Calculated properties

crystal; symmetry; theory; result
BaGeO2S; No. 63; DFT (r2SCAN); volume per atom 20.2 A^3/atom
MgVS2; C2/m; DFT-LDA; maximum site-projected spin moment 2.716 μ_B
Ba3Sr; No. 123; DFT (PBEsol); resistivity ρ at 300 K 40.7 micro-ohm cm
Sr2Bi2S5; P-3m1; r2SCAN+rVV10; "density-of-states mass of conduction electrons 0.74 m₀; effective density of states in the conduction band at 300 K 1.6e+19 cm⁻³; E_CB2 − E_CB1 0.08 eV; hole effective mass 1.3 m₀; density-of-states mass m_d* for holes 1.5 m₀; effective DOS N_v (T = 300 K) 4.7e+19 cm⁻³"